Simulation summary

1. KMo3Se3 (P63/m): r2SCAN Re(ε) at 633 nm 15, ε″(633 nm) 2.7
2. Sr4AuGa3 (Pmm2): r2SCAN Re(ε) at 633 nm -3.5, ε″(633 nm) 9.9
3. Cu5Si (P4/mmm): r2SCAN Re(ε) at 633 nm -15, ε″(633 nm) 19
4. Y2Ni5Cu5 (Pmmm): r2SCAN Re(ε) at 633 nm -5.2, ε″(633 nm) 18
5. CsTlPb (Cm): r2SCAN Re(ε) at 633 nm 7.6, ε″(633 nm) 11
6. CaSc2MgZn4 (R-3m): r2SCAN Re(ε) at 633 nm -1.0, ε″(633 nm) 15
7. Ti2MoP2 (P4/mbm): r2SCAN Re(ε) at 633 nm -3.7, ε″(633 nm) 20
8. Mg2Cu3P (P63/mmc): r2SCAN Re(ε) at 633 nm 5.4, ε″(633 nm) 20
9. Sn3S (Pmm2): r2SCAN+rVV10 Re(ε) at 633 nm -5.6, ε″(633 nm) 20
10. LaNiRhSnAs (P4/nmm): r2SCAN Re(ε) at 633 nm 0.56, ε″(633 nm) 17
11. Mn2WGe (I4/mmm): r2SCAN Re(ε) at 633 nm 2.8, ε″(633 nm) 28
12. BaRh2B2 (I4/mmm): r2SCAN Re(ε) at 633 nm 5.1, ε″(633 nm) 10
13. Mg3Ir2In3 (P-62m): r2SCAN Re(ε) at 633 nm -15, ε″(633 nm) 14
14. SrPdAgGa2 (I-4m2): r2SCAN Re(ε) at 633 nm -9.4, ε″(633 nm) 12
15. V6MoAl (Pm-3): r2SCAN Re(ε) at 633 nm -10, ε″(633 nm) 28
16. AuNpN (P4/nmm): r2SCAN Re(ε) at 633 nm 2.1, ε″(633 nm) 18
17. Ti4FeCu (P4/mmm): r2SCAN Re(ε) at 633 nm 4.4, ε″(633 nm) 32
18. MnAl5 (P-62m): r2SCAN Re(ε) at 633 nm -17, ε″(633 nm) 47
19. MgAu6Sb (P4/mmm): r2SCAN Re(ε) at 633 nm -17, ε″(633 nm) 17
20. Pd4Cu3Ga (I4/mmm): r2SCAN Re(ε) at 633 nm -9.3, ε″(633 nm) 18
21. MgNiCu2 (I4/mmm): r2SCAN Re(ε) at 633 nm -6.5, ε″(633 nm) 17
22. Pd2GaBi (Pmmn): r2SCAN Re(ε) at 633 nm -9.3, ε″(633 nm) 18
23. BaCu2Al (P6_3/mmc): r2SCAN Re(ε) at 633 nm -10, ε″(633 nm) 10
24. CuAg4In (P4/mmm): r2SCAN Re(ε) at 633 nm -14, ε″(633 nm) 12
25. YPdAl4Ge2 (R-3m): r2SCAN Re(ε) at 633 nm 17, ε″(633 nm) 22
26. IrInGe (Pnma): r2SCAN Re(ε) at 633 nm 2.2, ε″(633 nm) 15
27. BaIrAl2 (R3m): r2SCAN Re(ε) at 633 nm -8.0, ε″(633 nm) 10
28. Mg6GaO8 (Fm-3m): r2SCAN Re(ε) at 633 nm 1.2, ε″(633 nm) 1.1
29. YAuGa6 (P4/mmm): r2SCAN Re(ε) at 633 nm -4.8, ε″(633 nm) 27
30. Zr3Mn2Ga (P4/mmm): r2SCAN Re(ε) at 633 nm -3.1, ε″(633 nm) 25
31. Sc6Rh5Ag (Immm): r2SCAN Re(ε) at 633 nm -5.1, ε″(633 nm) 10
32. TiTaMn2 (Fm-3m): r2SCAN Re(ε) at 633 nm 18, ε″(633 nm) 25